[DFT-r2SCAN] TlCdZrF7 [Cmcm]: total magnetic moment = 0.00 μB per formula unit
[DFT-r2SCAN] MgBe₅P₄ [P2₁/c, monoclinic]: net magnetic moment = 0.00 μB per formula unit
[r2SCAN+U] Sr₂TiVO₆ [I4/mmm, tetragonal]: total spin moment per formula unit = 0.00 μB
[DFT-r2SCAN] SmCrS₃ [Pnma, orthorhombic] (remark: 4f moments left out): magnetic moment = 0.00 μB per formula unit
[SCAN] Ba₂PtNiO₆ [Fm3̄m, cubic]: net moment per formula unit = 4.00 μB
[DFT-r2SCAN] RhRu [Pm3̄m, cubic] (remark: another spin order may be lower): magnetic moment per formula unit = 2.39 μB
[DFT-r2SCAN] HfRh₂Au [P4/mmm, tetragonal] (remark: the magnetic order is undecided): net moment = 0.42 μB per formula unit
[DFT-r2SCAN] CaDy₁₄SnS₂₄ [R3, rhombohedral] (remark: 4f moments left out): net moment = 0.00 μB/formula unit
[r2SCAN+U+rVV10] TiBr₃ [Cmcm, orthorhombic] (remark: the magnetic order is undecided): magnetic moment = 1.0 μB/formula unit
[PBEsol0] NaTiAlTaO₆ [R3, rhombohedral] (remark: another spin order may be lower): net moment = 1.0 μB/formula unit
[r2SCAN+rVV10] CrSiTe₄ [C2/m, monoclinic]: total magnetic moment = 0.00 μB/formula unit
[r2SCAN+U+rVV10] Be₂MnI₈ [C2/m, monoclinic]: net magnetic moment = 3.00 μB per formula unit